Computed values

| Crystal | Space group | Theory | Result |
|---|---|---|---|
| rock-salt barium oxide | - | PBEsol | unit-cell volume 165.4 Å³; number of formula units Z 4 |
| GaAlIn2Se6 | P1 | PBEsol | cell volume 265.0 Å³; number of formula units Z 1 |
| V2CrTe2Se4 | Pc | r2SCAN+rVV10 | conventional cell volume (18 atoms) 399.4 Å³; volume per atom 22.19 Å³ |
| AuSnSb | F-43m | MS2 | cell volume V (Z = 4) 302.3 Å³ |
| Hg2SO4 | P2/c | r2SCAN+D3(BJ) | cell volume 232.5 Å³; number of atoms in the cell 14; volume per atom 16.61 Å³ |
| vacancy-ordered double perovskite rubidium hexachlorostannate | - | r2SCAN | cell volume (36 atoms) 1047 Å³ |
| TiTaRuCu | P4mm | PBE | volume of the conventional unit cell 60.25 Å³; number of atoms in the cell 4 |
| ordered PbSe0.5Te0.5 | Imma | GFN1-xTB (tight binding) | unit cell volume 900.7 Å³; number of atoms in the cell 32 |
| periclase (magnesium oxide) | - | vdW-DF-C09 | cell volume V (8 atoms) 76.19 Å³ |
| orthorhombic tantalum(V) nitride | - | r2SCAN | cell volume V 409.3 Å³; number of atoms in the cell 32; volume per atom 12.79 Å³ |
| Ti3SnSe8 | P-4 | LDA | unit cell volume 307.1 Å³; number of formula units Z 1 |
| L12 Pt3In | Pm-3m | r2SCAN+D3(BJ)+SOC | conventional cell volume 63.69 Å³; number of formula units Z 1 |